Calculated properties

Hf6Pd7Al16 in Fm-3m, #225 | r2SCAN meta-GGA | energy above the hull (EAH) 0.0 meV per atom | E_coh 5.04 eV/atom | total density of states (TDOS) at E_F 0.22 per eV per atom | γ_bare 15.4 mJ/(mol K²) | theoretical density 8.00 g cm⁻³ | ΔE_f with SOC -0.749 eV/atom
RuTa4S8 in P63/mmc, #194 | r2SCAN meta-GGA | energy above the hull (EAH) 0.0 meV per atom | E_coh 5.93 eV/atom | total density of states (TDOS) at E_F 0.20 per eV per atom | γ_bare 6.1 mJ/(mol K²) | theoretical density 7.84 g cm⁻³ | ΔE_f with SOC -1.176 eV/atom
MgCoIrSn in F-43m, #216 | r2SCAN meta-GGA | energy above the hull (EAH) 82 meV per atom | E_coh 4.43 eV/atom | total density of states (TDOS) at E_F 0.25 per eV per atom | γ_bare 2.32 mJ/(mol K²) | theoretical density 10.71 g cm⁻³ | ΔE_f with SOC -0.208 eV/atom
FeRuS2 in P-4m2 | r2SCAN+rVV10 | energy above the hull (EAH) 190 meV per atom | E_coh 4.81 eV/atom | total density of states (TDOS) at E_F 0.08 per eV per atom | γ_bare 0.76 mJ/(mol K²) | theoretical density 5.25 g cm⁻³
Ti6V7 in R-3m | r2SCAN meta-GGA | energy above the hull (EAH) 121 meV per atom | E_coh 4.57 eV/atom | total density of states (TDOS) at E_F 1.69 per eV per atom | γ_bare 51.7 mJ/(mol K²) | theoretical density 5.44 g cm⁻³
Sn3O(PO4)3 in P21/m | r2SCAN meta-GGA | energy above the hull (EAH) 120 meV per atom | E_coh 5.02 eV/atom | total density of states (TDOS) at E_F 0.08 per eV per atom | γ_bare 3.6 mJ/(mol K²) | theoretical density 4.02 g cm⁻³ | ΔE_f with SOC -2.025 eV/atom
Sr3P in R-3m, #166 | r2SCAN+rVV10 | energy above the hull (EAH) 75 meV per atom | E_coh 3.08 eV/atom | total density of states (TDOS) at E_F 0.47 per eV per atom | γ_bare 4.48 mJ/(mol K²) | theoretical density 2.66 g cm⁻³
Rh2B in Fdd2, #43 | r2SCAN meta-GGA | energy above the hull (EAH) 15 meV per atom | E_coh 5.99 eV/atom | total density of states (TDOS) at E_F 0.83 per eV per atom | γ_bare 5.91 mJ/(mol K²) | theoretical density 10.19 g cm⁻³